compound, space group, case, functional, remark, result
monoclinic NaCa2AcS4, P2/m, -, r2SCAN+rVV10, -, field gradient Vzz (Na) -0.145 ×10²¹ V/m²; field gradient's asymmetry (Na) 0.74; quadrupole coupling size (Na) 0.365 MHz; highest NQR line (Na) 0.198 MHz; field gradient Vzz (Ac) -13.7 ×10²¹ V/m²; field gradient's asymmetry (Ac) 0.21
Ag (001)/YTaO4 (010) interface, -, -, r2SCAN+rVV10 with HSE06 band edges, -, electron barrier 0.97 eV
hexagonal MnInO3, P6_3cm, -, r2SCAN+U, -, effective density of valence states at 300 K 6.1e+20 per cm³; distance to the next valence band of its spin 0.00 eV; distance to the valence top of the other spin 0.50 eV
cubic Sr2CaMoO6, Fm-3m, -, DFT-r2SCAN, -, bulk over shear modulus 2.55; longitudinal sound speed 6.33 km/s; transverse sound speed 3.21 km/s; mean sound speed 3.60 km/s; Debye temperature 445 K; minimum lattice thermal conductivity 1.2 W/(m K)
cubic AgCdF3, Pm-3m, -, MGGAC, -, theoretical smallest direct gap 2.863 eV
orthorhombic HgCd3S4, Pmn2_1, -, r2SCAN+rVV10, -, mean electron mass 0.14 electron masses
trigonal BaY2Se3, P-3m1, -, r2SCAN+rVV10, -, field gradient Vzz (Ba) -7.72 ×10²¹ V/m²; field gradient's asymmetry (Ba) 0.00; quadrupole coupling size (Ba) 44.1 MHz; highest NQR line (Ba) 22.0 MHz; field gradient Vzz (Y) 0.47 ×10²¹ V/m²; field gradient's asymmetry (Y) 0.00
rhombohedral LaRh6Ga12, R-3m, -, DFT-r2SCAN, -, volume 16.6 Å³ per atom
monoclinic Pd5Bi2, C2/m, -, DFT-r2SCAN, -, nearest neighbours (Pd–Bi) 2.81 Å; nearest neighbours (Pd–Pd) 2.87 Å
cubic CaMg3Ti4O12, Im-3, -, r2SCAN+U, -, volume 10.3 Å³ per atom
tetragonal La2Y2CSb2, I4/mmm, -, r2SCAN+rVV10, -, states at the Fermi level per eV per atom of its element (La 5d) 1.55; states at the Fermi level per eV per atom of its element (La 4f) 0.13; states at the Fermi level per eV per atom of its element (Y 4d) 0.87; states at the Fermi level per eV per atom of its element (C 2p) 0.16; states at the Fermi level per eV per atom of its element (Sb 5s) 0.007; states at the Fermi level per eV per atom of its element (Sb 5p) 0.083
AuSnAs, R3m, -, DFT-PBEsol, -, hole mass (harmonic mean over directions) 0.222 m_e; shear modulus (Hill average) 17.58 GPa; Young's modulus (Hill average) 47.04 GPa; elastic constant C11 58.82 GPa; elastic constant C12 18.41 GPa
cubic Cs4PbNp3O12, Im-3m, -, DFT-r2SCAN, -, "sizes of spin moments (with spin-orbit coupling, Np) 0.89 μB"
LaCoB, P4/nmm, -, r2SCAN+rVV10, -, field gradient Vzz (La) -14.8 ×10²¹ V/m²; field gradient's asymmetry (La) 0.00; quadrupole coupling size (La) 73.5 MHz; highest NQR line (La) 15.7 MHz; field gradient Vzz (Co) 1.27 ×10²¹ V/m²; field gradient's asymmetry (Co) 0.00
As2S2.688Se0.312, P2_1/c, randomly substituted solid solution, DFT-HSE06, -, "gaps to the conduction edge at other points (Γ) 2.65 eV; gaps to the conduction edge at other points (near k = (0.23, 0.31, −0.28)) 2.71 eV"
monoclinic NbV2Ga2, C2/m, -, DFT-r2SCAN, -, reflectance (450 nm) 54 %; reflectance (550 nm) 54 %; reflectance (633 nm) 54 %; reflectance (650 nm) 54 %
tetragonal Ti2Co2Ga, P4/mbm, -, DFT-r2SCAN, -, permittivity at 633 nm (ε1) 6.2; permittivity at 633 nm (ε2) 28
tetragonal WP, P4_2mc, -, DFT-r2SCAN, -, shear modulus 145 GPa; Young's modulus 367 GPa
monoclinic Hf2Ni2SnGe, Pm, -, DFT-r2SCAN, -, energy above hull 20 meV/atom; cohesive energy 5.58 eV/atom; density 10.48 g/cm³; formation energy with spin-orbit coupling -0.721 eV/atom
tetragonal EuNi2As2, I4/mmm, -, DFT-r2SCAN, -, rms displacement along one axis at 298 K (Eu) 0.082 Å; rms displacement along one axis at 298 K (Ni) 0.114 Å; rms displacement along one axis at 298 K (As) 0.095 Å
Zr3CoCu2, Cmmm, -, DFT-r2SCAN, -, mean field temperature 488 K; Curie Weiss temperature 488 K
triclinic Ag2CuPO4, P1, "ε_[001] = -1.6%, uniaxial", DFT-HSE06, -, longest distance from Ag to its first shell of neighbours 2.756 Å
monoclinic La11Y5O24, C2, n-type carriers, HSE06 + spin-orbit coupling, -, highest power factor over relaxation time (300 K) 3.1 ×10¹⁰ W/(m K² s); highest power factor over relaxation time (600 K) 8.3 ×10¹⁰ W/(m K² s); highest power factor over relaxation time (900 K) 14 ×10¹⁰ W/(m K² s)
rhombohedral CuFe2IO6, R3, -, DFT-r2SCAN, not the ground state, volume 11.5 Å³ per atom